1. PbS2 [I4/mcm], point defect H_i: the study of a defect (r2SCAN, against HSE06's band edges) defect's formation energy in mid-gap, under the growth that favours it 1.56 eV